DFT results

Ba₂Rh₃IrGe₄ in P4̄m2 by r2SCAN meta-GGA → volume of the conventional unit cell (10 atoms) 213.6 Å³
PuGe₃ in P4/mmm by MACE-MPA-0 (machine-learned potential) → unit cell volume (4 atoms) 78.10 Å³, volume per atom 19.53 Å³
Zr4GaC2 in Cmcm by DFT (PBEsol) → unit-cell volume (28 atoms) 449.1 Å³
AuCuBr₆ in R3̄ by SG4 → cell volume V (hexagonal axes) 630.6 Å³, number of formula units Z 3
SnICl in Pmn2₁ by rev-vdW-DF2 → conventional cell volume (Z = 4) 400.6 Å³, volume per atom 33.38 Å³
CsKAgBiBr₆ in F4̄3m by PET-OMAD-S (machine-learned potential) → volume of the unit cell (40 atoms) 1388 Å³
K₄PtO₄ in C2/m by r2SCAN meta-GGA → unit cell volume 336.8 Å³, number of atoms in the cell 18
Li4CuZnSi2 in P-4m2 by DFT (PBEsol) → unit cell volume (Z = 1) 100.7 Å³, volume per atom 12.59 Å³